First-principles data

According to DFT (r2SCAN), MnFe2SnN (P4/mmm, No. 123) has an average QTAIM charge of Mn of 0.78 e, an average QTAIM charge of Fe of 0.55 e, an average QTAIM charge of Sn of -0.31 e and an average QTAIM charge of N of -1.57 e.
At the DFT (PBEsol) level, K2MgGeS4 (I-42m, No. 121) shows a relative permittivity εr (electronic contribution, averaged over directions) of 4.537, a long-wavelength index of refraction (isotropic average) of 2.130 and a Δn (ne − no) of 0.136.